NiCuSn2 (P21/m) / r2SCAN / reflectance (450 nm): 61 % / reflectance (550 nm): 63 % / reflectance (633 nm): 64 % / reflectance (650 nm): 65 %